Cu₂Tl₃Cl₄F₂ [I4/mmm]; r²SCAN; magnetization M: 0.00 μ_B/atom
Sr2TiNbO6 [P4/mmm]; r²SCAN+U; magnetization M: 0.03 μ_B/atom
ZrTl₃Br₆ [P2₁/c]; r²SCAN+rVV10; magnetization M: 0.10 μ_B/atom
Ba3Pd4Tl4 [Immm]; r²SCAN; magnetization M: 0.00 μ_B/atom
GaBe₂LiSe₄ [Pmn2₁]; r²SCAN+rVV10; magnetization M: 0.00 μ_B/atom
Na2Fe2OSe2 [I4/mmm], spins up-down-up-down; BLYP; magnetization M: 0.00 μ_B/atom
(112̄0)-oriented MnSrF₆ surface [R3̄m], film 7.1 angstroms in thickness; r²SCAN; magnetization M: 0.38 μ_B/atom
In₄Pt₂Gd₅ [Pbam]; r²SCAN; magnetization M: 0.73 μ_B/atom
Pu₃CaTl₄O₁₂ [Im3̄m]; r²SCAN; magnetization M: 0.30 μ_B/atom
La3Zn [P4/mmm]; r²SCAN; magnetization M: 0.00 μ_B/atom
AlB2-type PuB₂ [P6/mmm], under uniaxial strain of +3% in the [0001] direction, other dimensions fixed; v2-sregTM (remark: not the ground state); magnetization M: 1.29 μ_B/atom
Ga₂Mg₂O₃ [P2/m]; r²SCAN; magnetization M: 0.00 μ_B/atom